At the DFT-PBEsol level, cubic magnesium beryllium selenide (MgBe3Se4) (P-43m) (+1.5% equibiaxial strain in (001)) shows a hole conductivity effective mass (directional harmonic mean) of 0.461 m_0, a strain energy per atom of 2.560 meV/atom and an average in-plane stress (tensile positive) of 1.446 GPa.
According to rVV10, triclinic C12H12N2Te2 (P-1) (at p = 1 GPa) has a hole conductivity effective mass (directional harmonic mean) of 0.947 m_0.
At the r2SCAN+rVV10 level, trigonal titanium tin platinum selenide (TiSnPtSe6) (P312) shows a hole conductivity effective mass (directional harmonic mean) of 0.587 m_0.
At the DFT-PBEsol level, CaMgSe2 (Amm2) shows a hole conductivity effective mass (directional harmonic mean) of 0.384 m_0.
At the MS2 level, tetragonal CuSrSF (P4/nmm) (-3.6% uniaxial deformation along [001]) shows a hole conductivity effective mass (directional harmonic mean) of 1.046 m_0, a median energy of optical excitations of 6.635 eV, a strain energy per atom of 5.568 meV/atom and a uniaxial stress σ (positive in tension) of -2.784 GPa.
According to r2SCAN-L, tetragonal NaBrF (I4/mmm) has a hole conductivity effective mass (directional harmonic mean) of 1.226 m_0.
According to r2SCAN+rVV10, rhombohedral AlScYLaO6 (R3) ([11-20] axis strained by -1.5%, remaining dimensions unchanged) (remark: doubtful) has a hole conductivity effective mass (directional harmonic mean) of 1.826 m_0.